DFT results

Ni (100) on a Ge (100) substrate / r²SCAN+rVV10 with HSE06 band edges (remark: this method failed a lab check: a barrier's change between two metals on one substrate) / electron injection barrier 0.66 eV / hole injection barrier 0.01 eV [experiment: Ni on Ge: Schottky barrier for electrons = 0.49 eV (300 K)]
ZnTa2O6 [Imm2] / r²SCAN+SOC / valence-band spin-splitting energy 3 meV / spin-orbit-induced spin splitting in the conduction band 18 meV / coefficient α of the linear-in-k spin splitting in the conduction band 0.29 eV Å
Ni3FeSe4 [P-43m] / r²SCAN+U and HSE06 / ω_LO,max 286 cm^-1
Y3C2Sb [P63/mmc] / r2SCAN / Y 4d partial density of states at the Fermi level per eV per Y atom 0.34 / C 2p partial density of states at the Fermi level per eV per C atom 0.80 / Sb 5s partial density of states at the Fermi level per eV per Sb atom 0.023 / Sb 5p partial density of states at the Fermi level per eV per Sb atom 0.50